Computed values

Crystal, Symmetry, Case, Functional, Remark, Result
monoclinic NaInAs, "C2/m, no. 12", -0.5% biaxial strain in the (001) plane, TM, -, average DOS within approximately ±0.2 eV of the Fermi level 0.069 states/eV per atom
WTi4, C2/m, on the lattice of WMo4, HSE03, -, average DOS within approximately ±0.2 eV of the Fermi level 0.962 states/eV per atom
tetragonal PtCo₂Pd, "P4mm, no. 99", on the lattice of FeCo2Pd, HLE17, -, average DOS within approximately ±0.2 eV of the Fermi level 0.739 states/eV per atom; mean Fermi velocity ⟨v_F⟩ 4.333 10⁵ m/s; spin polarisation in the vicinity of the Fermi level -67.20 %; largest on-site spin moment 1.828 Bohr magnetons
orthorhombic Ti₂VSi₂Ge, "Cmmm, no. 65", -, HSE06, -, average DOS within approximately ±0.2 eV of the Fermi level 0.395 states/eV per atom
rhombohedral Hf₂Mn₃Ir, "R-3m, no. 166", -1% biaxial strain in the (11-20) plane, HSEsol, not the ground state, average DOS within approximately ±0.2 eV of the Fermi level 0.340 states/eV per atom; spin polarisation in the vicinity of the Fermi level 13.12 %; largest on-site spin moment 3.643 Bohr magnetons; ΔE vs. the undeformed cell 3.262 meV per atom; mean in-plane stress σ_∥ (positive = tensile) -3.285 GPa
ZrPtNi4, F-43m, at 7.5 GPa, N12, -, average DOS within approximately ±0.2 eV of the Fermi level 0.958 states/eV per atom
orthorhombic NiCu₃, "Pmmn, no. 59", -, HSE06, -, average DOS within approximately ±0.2 eV of the Fermi level 0.269 states/eV per atom
rhombohedral YNiAl₄Ga₂, "R-3m, no. 166", -, LDA, -, average DOS within approximately ±0.2 eV of the Fermi level 0.428 states/eV per atom